monoclinic LiGaW2O8 (space group P2/c), N substituting for O, Wyckoff site 4g, x = 0.39, y = 0.12, z = 0.91
functional: r2SCAN with HSE06 band edges
remark: further charges may be stable
(+3/+2) defect level above the top of the valence band: 1.26 eV
(+3/+2) defect level below the bottom of the conduction band: 3.43 eV
(+2/0) defect level above the top of the valence band: 1.67 eV
(+2/0) defect level below the bottom of the conduction band: 3.01 eV
(0/−1) defect level above the top of the valence band: 2.01 eV
(0/−1) defect level below the bottom of the conduction band: 2.67 eV

tetragonal SiSe2 (space group I4/mcm), F substituting for Se
functional: r2SCAN+rVV10 with HSE06 band edges
(+1/0) defect level above the top of the valence band: 0.60 eV
(+1/0) defect level below the bottom of the conduction band: 1.90 eV
(0/−1) defect level above the top of the valence band: 1.75 eV
(0/−1) defect level below the bottom of the conduction band: 0.75 eV

luzonite Ga3AlAs4 (space group P-43m), Mg on Al's site
functional: DD-RSH-CAM
(0/−1) defect level above the top of the valence band: 0.04 eV
(0/−1) defect level below the bottom of the conduction band: 1.80 eV

monoclinic Sr2TiO(PO4)2 (space group Cc), La substituting for Sr, Wyckoff site 4a, x = 0, y = 0.38, z = 0.5
functional: r2SCAN with HSE06 band edges
remark: further charges may be stable
(+1/0) defect level above the top of the valence band: 3.49 eV
(+1/0) defect level below the bottom of the conduction band: 1.04 eV

Ti3O3N2 (space group Cm), interstitial N
functional: r2SCAN with HSE06 band edges
(0/−1) defect level above the top of the valence band: 1.68 eV
(0/−1) defect level below the bottom of the conduction band: 1.30 eV

monoclinic HfO2, Sc substituting for Hf adjacent to Sr substituting for Hf
functional: HSE06
remark: the host may rearrange around Sc_Hf–Sr_Hf(0); the host may rearrange around Sc_Hf–Sr_Hf(-1)
(0/−1) defect level above the top of the valence band: 0.91 eV
(0/−1) defect level below the bottom of the conduction band: 4.78 eV

skippenite (Bi2TeSe2), F substituting for Te
functional: HSE06
(+1/−1) defect level above the top of the valence band: 0.91 eV
(+1/−1) defect level below the bottom of the conduction band: 0.28 eV

BiPS4 (space group Ibca), S vacancy, site 16f at 0.1 0.11 0.5
functional: r2SCAN+rVV10 with HSE06 band edges
remark: further charges may be stable
(+2/0) defect level above the top of the valence band: 1.24 eV
(+2/0) defect level below the bottom of the conduction band: 1.04 eV

monoclinic Ba2TiO4 (space group P2_1/c), Ti self-interstitial
functional: r2SCAN with HSE06 band edges
(−2/−3) defect level above the top of the valence band: 5.66 eV
(−2/−3) defect level below the bottom of the conduction band: 0.08 eV

Ca2Al2Sn2O9 (space group Pbcn), Cr on Sn's site
functional: HSE06
(+2/+1) defect level above the top of the valence band: 0.42 eV
(+2/+1) defect level below the bottom of the conduction band: 4.41 eV
(+1/0) defect level above the top of the valence band: 1.24 eV
(+1/0) defect level below the bottom of the conduction band: 3.60 eV
(0/−1) defect level above the top of the valence band: 2.49 eV
(0/−1) defect level below the bottom of the conduction band: 2.35 eV

tetragonal AgHg2AlTe4 (space group I-42m), Hg vacancy
functional: r2SCAN+rVV10 with HSE06 band edges
(0/−2) defect level above the top of the valence band: 0.19 eV
(0/−2) defect level below the bottom of the conduction band: 0.78 eV